Ba2SrBi2 in Cmc21 | r2SCAN with spin–orbit coupling | valence-band spin splitting: 7 meV | valence-band spin-splitting strength αv: 0.27 eV Å | SOC-induced conduction-band spin splitting: 0.00 meV | spin-splitting parameter α of the conduction band: 0.20 eV Å
cubic Rb₂AcNpO₆ (rubidium actinium neptunium oxide) in Fm3̄m, No. 225 | r2SCAN with spin–orbit coupling | valence-band spin splitting: 0.00 meV | valence-band spin-splitting strength αv: 0.00 eV Å | SOC-induced conduction-band spin splitting: 0.00 meV | spin-splitting parameter α of the conduction band: 0.00 eV Å